DFT results

Task: estimate the r2SCAN with HSE06 band edges result for a F substitutional on Se (FSe) in Cu3PSe2S2 [No. 31] (2a site, fractional coordinates 0, 0.82, 0.13, growth limit where the defect forms most readily).
Answer: ΔEf(q = -1) with the Fermi energy at the VBM 1.83 eV